DFT results

Formula; Symmetry; System; Method; Remark; Result
Be2GeSiAs4; I-4; Ce on Ge's site; r2SCAN with HSE06 band edges; -; "zero phonon line (hole capture at charge -1) 0.69 eV; relaxation energy (hole capture at charge -1) 0.07 eV; emission peak if radiative (hole capture at charge -1) 0.62 eV; emission width at 300 K (hole capture at charge -1) 0.14 eV"
ordered CdGe₀.₅Si₀.₅P₂; I4̄, #82; O(P) defect; r2SCAN with HSE06 band edges; -; "zero phonon line (electron capture at charge 0) 1.14 eV; relaxation energy (electron capture at charge 0) 0.49 eV; mean phonon energy (electron capture at charge 0) 30 meV; lower bound on the Huang Rhys factor (electron capture at charge 0) 16.3; classical barrier to nonradiative capture (electron capture at charge 0) 0.21 eV; emission peak if radiative (electron capture at charge 0) 0.65 eV"
MgZn₂O₃; Imm2, #44; Cr(Mg) defect; r2SCAN with HSE06 band edges; further charges may be stable; "zero phonon line (hole capture at charge +1) 1.89 eV; relaxation energy (hole capture at charge +1) 1.18 eV; mean phonon energy (hole capture at charge +1) 65 meV; lower bound on the Huang Rhys factor (hole capture at charge +1) 18.1; classical barrier to nonradiative capture (hole capture at charge +1) 0.11 eV; emission peak if radiative (hole capture at charge +1) 0.71 eV"
NaVO2F2; P21; Si on V's site; r2SCAN with HSE06 band edges; -; zero phonon line (hole capture at charge -1) 2.73 eV
KPt₂S₃; R3̄m, #166; F(S) defect; r2SCAN with HSE06 band edges; -; "zero phonon line (electron capture at charge +1) 1.10 eV; relaxation energy (electron capture at charge +1) 0.48 eV; mean phonon energy (electron capture at charge +1) 24 meV; lower bound on the Huang Rhys factor (electron capture at charge +1) 20.3; classical barrier to nonradiative capture (electron capture at charge +1) 0.20 eV; emission peak if radiative (electron capture at charge +1) 0.62 eV"
ordered Mg₀.₂Hg₀.₄Cd₀.₄Te; I4̄m2, #119; V(Te) defect, site 2c at 0 0.5 0.25; r2SCAN+rVV10 with HSE06 band edges; -; "zero phonon line (hole capture at charge -2) 0.78 eV; relaxation energy (hole capture at charge -2) 0.17 eV; emission peak if radiative (hole capture at charge -2) 0.61 eV; emission width at 300 K (hole capture at charge -2) 0.22 eV"
Zn₂TaN₃; Cmc2₁, #36; V(N) defect, site 8b at 0.16 0.17 0.38; r2SCAN with HSE06 band edges; -; "zero phonon line (hole capture at charge 0) 2.49 eV; relaxation energy (hole capture at charge 0) 0.41 eV; mean phonon energy (hole capture at charge 0) 61 meV; lower bound on the Huang Rhys factor (hole capture at charge 0) 6.8; classical barrier to nonradiative capture (hole capture at charge 0) 2.61 eV; emission peak if radiative (hole capture at charge 0) 2.08 eV"
Ba₂CaUO₆; C2/m, #12; F(O) defect, site 4i at 0.27 0 0.19; r2SCAN with HSE06 band edges; -; "zero phonon line (hole capture at charge 0) 2.72 eV; relaxation energy (hole capture at charge 0) 0.84 eV; mean phonon energy (hole capture at charge 0) 78 meV; lower bound on the Huang Rhys factor (hole capture at charge 0) 10.7; classical barrier to nonradiative capture (hole capture at charge 0) 1.06 eV; emission peak if radiative (hole capture at charge 0) 1.89 eV"
silver aluminum telluride; I4̄2d, #122; Sb(Te) defect; r2SCAN+rVV10 with HSE06 band edges; -; "zero phonon line (electron capture at charge 0) 1.38 eV; relaxation energy (electron capture at charge 0) 0.13 eV; emission peak if radiative (electron capture at charge 0) 1.25 eV; emission width at 300 K (electron capture at charge 0) 0.19 eV"
luzonite-type Ga₀.₇₅Al₀.₂₅As; -; As(Ga) defect; HSE06 hybrid DFT; further charges may be stable; "zero phonon line (hole capture at charge 0) 0.99 eV; relaxation energy (hole capture at charge 0) 0.13 eV; mean phonon energy (hole capture at charge 0) 29 meV; lower bound on the Huang Rhys factor (hole capture at charge 0) 4.4; classical barrier to nonradiative capture (hole capture at charge 0) 1.48 eV; emission peak if radiative (hole capture at charge 0) 0.87 eV"
Ba₂HfO₄; I4/mmm, #139; Ba(Hf) defect; r2SCAN with HSE06 band edges; further charges may be stable; "zero phonon line (electron capture at charge -1) 3.08 eV; relaxation energy (electron capture at charge -1) 1.43 eV; mean phonon energy (electron capture at charge -1) 55 meV; emission peak if radiative (electron capture at charge -1) 1.64 eV; emission width at 300 K (electron capture at charge -1) 0.74 eV"
Ba₂LaTaO₆; C2/m, #12; Ba(La) defect; r2SCAN with HSE06 band edges; -; "zero phonon line (electron capture at charge 0) 4.10 eV; relaxation energy (electron capture at charge 0) 1.41 eV; mean phonon energy (electron capture at charge 0) 50 meV; classical barrier to nonradiative capture (electron capture at charge 0) 1.27 eV; emission peak if radiative (electron capture at charge 0) 2.68 eV; emission width at 300 K (electron capture at charge 0) 0.72 eV"
LiZn(CO3)(OH); Pmn21; Li on Zn's site; r2SCAN with HSE06 band edges; further charges may be stable; "zero phonon line (electron capture at charge 0) 3.77 eV; relaxation energy (electron capture at charge 0) 1.22 eV; mean phonon energy (electron capture at charge 0) 108 meV; lower bound on the Huang Rhys factor (electron capture at charge 0) 11.3; classical barrier to nonradiative capture (electron capture at charge 0) 1.33 eV; emission peak if radiative (electron capture at charge 0) 2.55 eV"
aluminum nitride; P4₂/mnm, #136; Nᵢ defect; r2SCAN with HSE06 band edges; -; "zero phonon line (electron capture at charge 0) 2.90 eV; relaxation energy (electron capture at charge 0) 1.17 eV; mean phonon energy (electron capture at charge 0) 89 meV; lower bound on the Huang Rhys factor (electron capture at charge 0) 13.1; classical barrier to nonradiative capture (electron capture at charge 0) 0.65 eV; emission peak if radiative (electron capture at charge 0) 1.74 eV"
ordered Sr₀.₅Ca₀.₅O; I4₁/amd, #141; Oᵢ defect; r2SCAN with HSE06 band edges; -; "zero phonon line (hole capture at charge -2) 3.00 eV; relaxation energy (hole capture at charge -2) 1.36 eV; mean phonon energy (hole capture at charge -2) 43 meV; lower bound on the Huang Rhys factor (hole capture at charge -2) 31.7; classical barrier to nonradiative capture (hole capture at charge -2) 0.50 eV; emission peak if radiative (hole capture at charge -2) 1.64 eV"
M'-lutetium tantalate; P2/c, #13; N(O) defect, site 4g at 0.27 0.43 -0.0; r2SCAN with HSE06 band edges; further charges may be stable; "zero phonon line (electron capture at charge 0) 3.85 eV; relaxation energy (electron capture at charge 0) 1.17 eV; mean phonon energy (electron capture at charge 0) 57 meV; lower bound on the Huang Rhys factor (electron capture at charge 0) 20.5; emission peak if radiative (electron capture at charge 0) 2.68 eV"
K₅Y₂Si₄O₁₃F; P2₁/m, #11; V(F) defect; r2SCAN with HSE06 band edges; further charges may be stable; "zero phonon line (hole capture at charge 0) 4.15 eV; mean phonon energy (hole capture at charge 0) 56 meV; emission peak if radiative (hole capture at charge 0) 3.12 eV"
Sr3P6O6N8; P-3; interstitial O; r2SCAN with HSE06 band edges; -; "zero phonon line (electron capture at charge -1) 4.22 eV; relaxation energy (electron capture at charge -1) 1.23 eV; mean phonon energy (electron capture at charge -1) 85 meV; lower bound on the Huang Rhys factor (electron capture at charge -1) 14.5; classical barrier to nonradiative capture (electron capture at charge -1) 1.81 eV; emission peak if radiative (electron capture at charge -1) 2.99 eV"
zinc aluminum telluride; I4̄, #82; V(Al) defect, site 2b at 0 0 0.5; r2SCAN+rVV10 with HSE06 band edges; further charges may be stable; "zero phonon line (electron capture at charge -2) 0.82 eV; relaxation energy (electron capture at charge -2) 0.22 eV; mean phonon energy (electron capture at charge -2) 25 meV; lower bound on the Huang Rhys factor (electron capture at charge -2) 8.8; classical barrier to nonradiative capture (electron capture at charge -2) 0.42 eV; emission peak if radiative (electron capture at charge -2) 0.61 eV"
beta-Al2TiO5; Cmcm; interstitial H; r2SCAN with HSE06 band edges; -; "zero phonon line (hole capture at charge 0) 3.85 eV; relaxation energy (hole capture at charge 0) 0.69 eV; mean phonon energy (hole capture at charge 0) 94 meV; lower bound on the Huang Rhys factor (hole capture at charge 0) 7.3; classical barrier to nonradiative capture (hole capture at charge 0) 3.64 eV; emission peak if radiative (hole capture at charge 0) 3.16 eV"
SrB2S4; P21/c; F on S's site, site 4e at 0.27 0.01 0.86; r2SCAN with HSE06 band edges; -; "zero phonon line (electron capture at charge 0) 2.24 eV; relaxation energy (electron capture at charge 0) 2.17 eV; mean phonon energy (electron capture at charge 0) 13 meV; lower bound on the Huang Rhys factor (electron capture at charge 0) 164.6; classical barrier to nonradiative capture (electron capture at charge 0) 0.00 eV"
SrMgB₂O₅; P2₁/c, #14; Oᵢ defect; r2SCAN with HSE06 band edges; further charges may be stable; "zero phonon line (electron capture at charge -1) 3.93 eV; relaxation energy (electron capture at charge -1) 2.12 eV; mean phonon energy (electron capture at charge -1) 75 meV; lower bound on the Huang Rhys factor (electron capture at charge -1) 28.2; classical barrier to nonradiative capture (electron capture at charge -1) 0.39 eV; emission peak if radiative (electron capture at charge -1) 1.81 eV"
CsCdBr3; P63/mmc; In on Cd's site; r2SCAN+rVV10 with HSE06 band edges; further charges may be stable; "zero phonon line (hole capture at charge -1) 2.62 eV; relaxation energy (hole capture at charge -1) 1.16 eV; mean phonon energy (hole capture at charge -1) 13 meV; lower bound on the Huang Rhys factor (hole capture at charge -1) 92.2; classical barrier to nonradiative capture (hole capture at charge -1) 0.46 eV; emission peak if radiative (hole capture at charge -1) 1.46 eV"
alpha-quartz-type gallium arsenate; P3₁21, #152; Si(As) defect; r2SCAN with HSE06 band edges; further charges may be stable; "zero phonon line (electron capture at charge 0) 2.88 eV; relaxation energy (electron capture at charge 0) 1.10 eV; mean phonon energy (electron capture at charge 0) 71 meV; lower bound on the Huang Rhys factor (electron capture at charge 0) 15.4; classical barrier to nonradiative capture (electron capture at charge 0) 0.72 eV; emission peak if radiative (electron capture at charge 0) 1.78 eV"
ordered Cd₀.₅Zn₀.₅S; Pmc2₁, #26; V(S) defect, site 2a at 0 0.18 0.39; r2SCAN with HSE06 band edges; further charges may be stable; "zero phonon line (hole capture at charge +1) 1.59 eV; relaxation energy (hole capture at charge +1) 1.32 eV; mean phonon energy (hole capture at charge +1) 12 meV; lower bound on the Huang Rhys factor (hole capture at charge +1) 106.9; classical barrier to nonradiative capture (hole capture at charge +1) 0.01 eV"
gallium(II) sulfide; P6̄m2, #187; F(S) defect, site 2i at 2/3 1/3 0.15; r2SCAN+rVV10 with HSE06 band edges; -; "zero phonon line (electron capture at charge +1) 1.22 eV; relaxation energy (electron capture at charge +1) 0.45 eV; mean phonon energy (electron capture at charge +1) 14 meV; lower bound on the Huang Rhys factor (electron capture at charge +1) 32.5; classical barrier to nonradiative capture (electron capture at charge +1) 0.32 eV; emission peak if radiative (electron capture at charge +1) 0.76 eV"
monoclinic hafnia; P2₁/c, #14; Taᵢ defect; DD-RSH-CAM; -; "zero phonon line (hole capture at charge +3) 3.68 eV; relaxation energy (hole capture at charge +3) 1.14 eV; emission peak if radiative (hole capture at charge +3) 2.54 eV; emission width at 300 K (hole capture at charge +3) 0.68 eV"
CaMg₃(CO₃)₄; R32, #155; Li(Ca) defect; r2SCAN with HSE06 band edges; further charges may be stable; "zero phonon line (electron capture at charge 0) 5.26 eV; relaxation energy (electron capture at charge 0) 1.34 eV; mean phonon energy (electron capture at charge 0) 98 meV; lower bound on the Huang Rhys factor (electron capture at charge 0) 13.6; classical barrier to nonradiative capture (electron capture at charge 0) 2.88 eV; emission peak if radiative (electron capture at charge 0) 3.92 eV"
Ruddlesden-Popper SrLa₂Al₂O₇; -; N(O) defect, site 4e at 0 0 0.3; r2SCAN with HSE06 band edges; further charges may be stable; "zero phonon line (electron capture at charge 0) 2.48 eV; relaxation energy (electron capture at charge 0) 0.95 eV; mean phonon energy (electron capture at charge 0) 54 meV; lower bound on the Huang Rhys factor (electron capture at charge 0) 17.5; emission peak if radiative (electron capture at charge 0) 1.54 eV"
Cs₃LiTi₇O₁₆; P1, #1; Csᵢ defect; r2SCAN with HSE06 band edges; further charges may be stable; "zero phonon line (hole capture at charge 0) 3.82 eV; relaxation energy (hole capture at charge 0) 0.95 eV; mean phonon energy (hole capture at charge 0) 74 meV; lower bound on the Huang Rhys factor (hole capture at charge 0) 12.8; classical barrier to nonradiative capture (hole capture at charge 0) 2.16 eV; emission peak if radiative (hole capture at charge 0) 2.87 eV"
BaPdS₂; Cmcm, #63; Pd(Ba) defect; r2SCAN+rVV10 with HSE06 band edges; -; "zero phonon line (hole capture at charge -2) 1.04 eV; relaxation energy (hole capture at charge -2) 0.21 eV; mean phonon energy (hole capture at charge -2) 21 meV; lower bound on the Huang Rhys factor (hole capture at charge -2) 9.7; classical barrier to nonradiative capture (hole capture at charge -2) 0.83 eV; emission peak if radiative (hole capture at charge -2) 0.83 eV"
BaPd(PO4)2; C2/m; interstitial H; r2SCAN with HSE06 band edges; further charges may be stable; "zero phonon line (hole capture at charge 0) 1.51 eV; relaxation energy (hole capture at charge 0) 0.65 eV; mean phonon energy (hole capture at charge 0) 87 meV; lower bound on the Huang Rhys factor (hole capture at charge 0) 7.4; classical barrier to nonradiative capture (hole capture at charge 0) 0.29 eV; emission peak if radiative (hole capture at charge 0) 0.87 eV"